| Compound | Space group | Method | Result |
|---|---|---|---|
| CuAg2 intermetallic | I4/mmm, tetragonal | r²SCAN | mean Bader charge (Cu) 0.04 e; mean Bader charge (Ag) -0.02 e |
| Y5Te5S2 | C2/m | r2SCAN+rVV10 | mean Bader charge (Y) 1.87 e; mean Bader charge (Te) -1.30 e; mean Bader charge (S) -1.41 e |
| C18H14N4O6Zn | P-1, triclinic | r2SCAN+rVV10 | mean Bader charge (Zn) 1.37 e; mean Bader charge (C) 0.26 e; mean Bader charge (O) -1.02 e; mean Bader charge (N) -0.87 e; mean Bader charge (H) 0.25 e |
| Pd16SbP5 | P-1, triclinic | r²SCAN | mean Bader charge (Pd) -0.05 e; mean Bader charge (Sb) 0.58 e; mean Bader charge (P) 0.04 e |
| Ca2MgRh3 intermetallic | P6_3/mmc, hexagonal | r²SCAN | mean Bader charge (Ca) 1.30 e; mean Bader charge (Mg) 1.48 e; mean Bader charge (Rh) -1.36 e |
| Cd2Tl3SbO6 | C2/m, monoclinic | r²SCAN | mean Bader charge (Tl) 0.69 e; mean Bader charge (Cd) 1.28 e; mean Bader charge (Sb) 2.94 e; mean Bader charge (O) -1.26 e |
| CH6ClN2NaO2 | Pmn2_1, orthorhombic | r2SCAN+rVV10 | mean Bader charge (Na) 0.89 e; mean Bader charge (C) 2.04 e; mean Bader charge (O) -1.30 e; mean Bader charge (N) -1.32 e; mean Bader charge (H) 0.51 e; mean Bader charge (Cl) -0.79 e |
| Ti3SbS8 | R-3m, rhombohedral | r2SCAN+rVV10 | mean Bader charge (Ti) 1.87 e; mean Bader charge (Sb) 1.61 e; mean Bader charge (S) -0.90 e |
| Y6Bi2AsTe3 | C2/m | r2SCAN+rVV10 | mean Bader charge (Y) 1.69 e; mean Bader charge (Bi) -1.77 e; mean Bader charge (As) -2.12 e; mean Bader charge (Te) -1.50 e |
| Rb3AuPb4 intermetallic | Pmmn, orthorhombic | r²SCAN | mean Bader charge (Rb) 0.75 e; mean Bader charge (Au) -0.78 e; mean Bader charge (Pb) -0.37 e |
| AuCs3IBr | P2_1/m, monoclinic | r2SCAN+rVV10 | mean Bader charge (Cs) 0.79 e; mean Bader charge (Au) -0.71 e; mean Bader charge (I) -0.83 e; mean Bader charge (Br) -0.84 e |
| KLiPuO3 | P21/m | r2SCAN+U | mean Bader charge (K) 0.85 e; mean Bader charge (Li) 0.87 e; mean Bader charge (Pu) 2.35 e; mean Bader charge (O) -1.35 e |
| CuAuSi2 | P2/m | r²SCAN | mean Bader charge (Cu) 0.10 e; mean Bader charge (Au) -0.80 e; mean Bader charge (Si) 0.35 e |
| K2Mg2Ge2O7 | P-31m | r²SCAN | mean Bader charge (K) 0.84 e; mean Bader charge (Mg) 1.76 e; mean Bader charge (Ge) 2.41 e; mean Bader charge (O) -1.43 e |
| NiMgP4O12 | C2/c, monoclinic | r2SCAN+U | mean Bader charge (Mg) 1.80 e; mean Bader charge (Ni) 1.46 e; mean Bader charge (P) 3.89 e; mean Bader charge (O) -1.57 e |
| Y2MgRh5Si2 | P4/mbm | r²SCAN | mean Bader charge (Y) 1.73 e; mean Bader charge (Mg) 1.56 e; mean Bader charge (Rh) -1.27 e; mean Bader charge (Si) 0.66 e |
| Fe4OF7 | Cm, monoclinic | r2SCAN+U | mean Bader charge (Fe) 1.70 e; mean Bader charge (O) -1.21 e; mean Bader charge (F) -0.80 e |
| C12H25NO13 | P1 | r2SCAN+rVV10 | mean Bader charge (C) 0.69 e; mean Bader charge (H) 0.34 e; mean Bader charge (O) -1.20 e; mean Bader charge (N) -1.34 e |
| BaSr3Ca2 intermetallic | Cmcm, orthorhombic | r²SCAN | mean Bader charge (Ba) 0.33 e; mean Bader charge (Sr) 0.27 e; mean Bader charge (Ca) -0.45 e |
| ZrFe4Zn intermetallic | F-43m, cubic | r²SCAN | mean Bader charge (Zr) 1.45 e; mean Bader charge (Fe) -0.35 e; mean Bader charge (Zn) -0.06 e |
| cadmium beryllium bromide CdBeBr4 | P-42c, tetragonal | r2SCAN+rVV10 | mean Bader charge (Cd) 1.03 e; mean Bader charge (Be) 1.69 e; mean Bader charge (Br) -0.68 e |
| GaCu2LaCa2O7 | Ima2, orthorhombic | r2SCAN+U | mean Bader charge (Ca) 1.61 e; mean Bader charge (La) 2.10 e; mean Bader charge (Cu) 1.10 e; mean Bader charge (Ga) 1.87 e; mean Bader charge (O) -1.34 e |
| UTe2Cl2 | C2/m, monoclinic | r2SCAN+rVV10 | mean Bader charge (U) 2.04 e; mean Bader charge (Te) -0.35 e; mean Bader charge (Cl) -0.67 e |
| Mg2K3SbO6 | C2/m, monoclinic | r²SCAN | mean Bader charge (K) 0.82 e; mean Bader charge (Mg) 1.75 e; mean Bader charge (Sb) 2.94 e; mean Bader charge (O) -1.48 e |